Simulation summary

We ran r2SCAN on Ca3Pd4In4 in Immm, no. 71 and found that its L* is 82, its a* is -2, its b* coordinate in CIELAB colour space is 14 and its CIE 1976 a,b chroma is 14. When LaOI in P4/nmm is calculated with HSE06+D3, the ΔEf is -3.02 eV/atom. When Ni8IrS8 in Fm-3m, no. 225 is calculated with r2SCAN, the bulk elastic modulus is 138 GPa. When Dy3GaS6 in Cmc21, no. 36 is calculated with r2SCAN, the shear modulus is 34 GPa and the modulus of elasticity is 87 GPa. When the (021) surface of La3SbSe6 in Cmc21 (ending in 2 Se over La, from the bulk band edges) is calculated with r²SCAN+rVV10, the surface EA is 4.21 eV. When Sc2InAl5 in Amm2, no. 38 is calculated with r2SCAN, the atomic volume is 18.1 Å3/atom. When Cmcm CaAg(111) on R3m InGaZnO4(11-20) is calculated with r²SCAN+rVV10, the minimum atom–atom distance between film and substrate is 2.14 Å and the potential step due to the interface dipole is -0.86 eV. We ran r²SCAN+U on Gd-211 (BaGd2CuO5) and found that its 5p-projected electron count per Ba site in the occupied bands is 5.9, its mean energy of the filled barium 5p states measured from the valence band edge is -11.19 eV, its 5d-projected electron count per Gd site in the occupied bands is 1.3, its mean energy of the filled gadolinium 5d states measured from the valence band edge is -2.68 eV, its 4f-projected electron count per Gd site in the occupied bands is 7.1 and its mean energy of the filled gadolinium 4f states measured from the valence band edge is -2.41 eV. We ran r²SCAN+U on cubic Cr3B7O13Br (at T = 300 K) and found that its κph is 4.8 W m-1 K-1, its isotope-pure lattice thermal conductivity (LTC) is 4.8 W m-1 K-1, its phonon thermal conductivity κph in grains of size 100 nm is 3.3 W m-1 K-1, its phononic thermal diffusivity is 2.0 mm²/s, its heat capacity at constant volume (Cv) is 2.42 MJ/(m³ K) and its heat-capacity-weighted anharmonic linewidth (% of frequency) is 4.0. We ran r2SCAN on Mg7Ti in Fm-3m, no. 225 and found that its atomic volume is 21.8 Å3/atom. When Ta7Nb2Rh2 in P-1, no. 2 is calculated with r2SCAN, the ρλ product along the least favorable axis is 15.8 ×10⁻¹⁶ Ω m². We ran PBEsol on La2AsSe in R-3m, no. 166 and found that its directionally averaged resistivity–mean free path product is 19.01 10⁻¹⁶ Ω m², its in-plane ρλ product is 19.17 10⁻¹⁶ Ω m², its c-axis resistivity scaling figure of merit (ρ0λ) is 18.68 10⁻¹⁶ Ω m², its VRH Poisson's ratio is 0.268, its aggregate compressional wave velocity VP is 4.471 km/s and its polycrystalline shear wave velocity is 2.516 km/s. When B4PAsSb2 in I-42m (-1.5% biaxial strain in the (001) plane) is calculated with SevenNet-l3i5 (machine-learned potential), the atomic volume is 15.0 Å3/atom. When Cs2LiMoBr6 in Fm-3m, no. 225 is calculated with r²SCAN+U+rVV10 shifted to the HSE06 gap, the RI (long-wavelength limit) is 1.94, the ion-clamped dielectric constant is 3.78, the RI at 589 nm is 2.01, the Abbe number is 19, the optical absorption edge at 1 μm⁻¹ (direct transitions only) is 3.57 eV and the computed absorption onset relative to the band gap is 0.58 eV. We ran r²SCAN+rVV10 on 2H-NbS2 and found that its rms displacement of Nb along c at 298 K is 0.098 Å, its u_rms of Nb perpendicular to c at 298 K is 0.066 Å, its rms displacement of S along c at 298 K is 0.092 Å and its u_rms of S perpendicular to c at 298 K is 0.081 Å. We ran r2SCAN on eta2-CuAl in C2/m, no. 12 and found that its R(450 nm) is 61 %, its R(550 nm) is 54 %, its R(633 nm) is 50 % and its R(650 nm) is 51 %. When D022 VPt3 in I4/mmm is calculated with r2SCAN, the plasma frequency is 4.54 eV, the root-mean-square Fermi velocity is 3.93 ×10⁵ m/s, the ρλ is 10.2 ×10⁻¹⁶ Ω m², the minimum plasma frequency is 3.95 eV, the maximum Drude plasma frequency is 4.81 eV and the product of bulk resistivity and mean free path (ρ0λ) along the optimal axis is 9.09 ×10⁻¹⁶ Ω m². We ran r²SCAN+rVV10 on a SrGd2O4(001) (Pnma)/SrTe(100) (Fm-3m) stack and found that its work of separation (WoS) is 0.78 J/m², its minimum atom–atom distance between film and substrate is 2.50 Å and its potential step due to the interface dipole is -0.33 eV. When YbAl3(BO3)4 in R32 is calculated with r2SCAN, the total magnetic moment per atom is 0.05 μ_B/atom. When BaMg2Au3 in Cmcm, no. 63 is calculated with r2SCAN, the interband ε2 at 3 eV is 6.7 and the interband ε2 at 5 eV is 4.1. We ran r²SCAN with HSE06 band edges on a V_{Sn} center in SnS2 in Fd-3m, no. 227 and found that its (2-/0) CTL above the VBM is 2.05 eV, its (2-/0) CTL below the CBM is 0.02 eV, its (4-/2-) CTL above the VBM is 2.07 eV and its (4-/2-) CTL below the CBM is 0.01 eV. When a W_{i} center in wurtzite AlN in P63mc, no. 186 is calculated with r²SCAN with HSE06 band edges (remark: further charges may be stable), the (0/1+) CTL above the VBM is 3.93 eV and the (0/1+) CTL below the CBM is 1.67 eV. We ran r²SCAN+rVV10 on SrAgSb in P63/mmc, no. 194 and found that its ΔEf is -0.87 eV/atom. We ran r²SCAN+rVV10 on Hg3Se2Br2 in C2/m, no. 12 and found that its effective mass of holes in the b direction is 0.73 m_0, its effective mass of holes at 3° to the bc-plane normal is 0.92 m_0 and its hole mass 3° off the c-axis is 6.3 m_0.